Computed values

[r2SCAN] Ti₇Rh₄Ir₂B₈ (#6): mean Bader charge (Ti) = 1.56 e, mean Bader charge (Rh) = -0.75 e, mean Bader charge (Ir) = -1.03 e, mean Bader charge (B) = -0.73 e
[r2SCAN+D3(BJ)] TiPtSe₄ (#164), using the TiPtS₄ cell parameters: mean distance to the nearest neighbour = 2.488 Å, mean distance from the Se site to its 3 nearest neighbours = 2.489 Å
[r2SCAN+U] Bi₂CoO₆ (#136): density = 8.30 g/cm³, states at Fermi level = 0.136 per eV per atom
[r2SCAN] MgPd₃Sn₃ (#148): field gradient Vzz (Mg) = 2.56 ×10²¹ V/m², field gradient's asymmetry (Mg) = 0.00, quadrupole coupling size (Mg) = 12.3 MHz, highest NQR line (Mg) = 3.69 MHz, field gradient Vzz (Pd) = -1.70 ×10²¹ V/m², field gradient's asymmetry (Pd) = 0.15
[r2SCAN] Li₆Nd(BO₃)₃ (#14): hole mass (along b) = 1.4 m_e, hole mass (at 9° from the normal to the bc plane) = 2.6 m_e, hole mass (at 9° from c) = 5.4 m_e
[r2SCAN + spin-orbit coupling] W₂NiPt₈ (#12): magnetic anisotropy constant = 0.91 MJ/m³, magnetic anisotropy energy = 0.93 meV per magnetic atom, spin magnetisation = 0.07 T
[r2SCAN] CaEu₂UN₄ (#139): magnetisation = 1.30 T, spin polarisation at Fermi level = 100 %
[r2SCAN] MgV3O9 (C2/c): field gradient Vzz (Mg) = -0.50 ×10²¹ V/m², field gradient's asymmetry (Mg) = 0.82, quadrupole coupling size (Mg) = 2.40 MHz, highest NQR line (Mg) = 0.653 MHz
[PET-OMat-S (machine-learned potential)] SrAg2Al3 (P6/mmm), Zn substituting for Ag, 1 in 12: substitution energy = 0.15 eV
[r2SCAN+rVV10 with HSE06 band edges] Nb₂Se₉ (#2), Sb_Se, 2i site, fractional coordinates 0.08, 0.84, 0.17, growth regime where this defect forms most readily (remark: further charges may be stable): formation energy with Fermi level in mid gap = 1.64 eV
[r2SCAN+rVV10] C₅H₁₃N₃O₃ (#2): electron density of states mass = 16 m_e, effective density of conduction states at 300 K = 1.6e+21 per cm³, distance to the next conduction band = 0.00 eV, hole mass = 29 m_e, hole density of states mass = 15 m_e, effective density of valence states at 300 K = 1.5e+21 per cm³
[r2SCAN] SmPd2Ge (Pnma): states at the Fermi level per eV per atom of its element (Sm 5d) = 0.51, states at the Fermi level per eV per atom of its element (Pd 4d) = 0.18, states at the Fermi level per eV per atom of its element (Ge 4s) = 0.018, states at the Fermi level per eV per atom of its element (Ge 4p) = 0.40
[r2SCAN+rVV10 shifted to the HSE06 gap] Ba₂CuUS₅ (#36): refractive index at 589 nm (along a) = 2.83, refractive index at 589 nm (along b) = 2.81, refractive index at 589 nm (along c) = 2.50
[r2SCAN] Ce3PuN6 (P-1): magnetisation = 0.15 T
[BKS (force field)] β-cristobalite silica (#122), biaxially strained by +1.6% in the (001) plane (remark: doubtful): energy relative to the unstrained cell = 3.650 meV/atom, mean in-plane stress, positive in tension = 2.155 GPa
[r2SCAN] Pd₂Ag₂Ga₇ (#12): shear modulus = 27.8 GPa, Young's modulus = 76.1 GPa, Poisson ratio = 0.37, density = 8.39 g/cm³, hydrostatic bulk modulus = 93.7 GPa, universal anisotropy index = 1.3